DFT results

Cs<sub>2</sub>Ca<sub>2</sub>HfTa<sub>2</sub>O<sub>10</sub> (No. 14)
functional: r2SCAN
volume of the unit cell (34 atoms): 510.0 Å³

MgCdCa<sub>8</sub>Se<sub>10</sub> (No. 156)
functional: MACE-MPA-0 (machine-learned potential)
volume of the unit cell: 627.7 Å³
number of atoms in the cell: 20

Ti6InSn2 (P-62m)
functional: HSE12s
volume of the unit cell (Z = 1): 168.4 Å³

Co<sub>2</sub>As (No. 129)
functional: PBEsol
volume of the unit cell: 70.53 Å³
number of atoms in the cell: 6
volume per atom: 11.75 Å³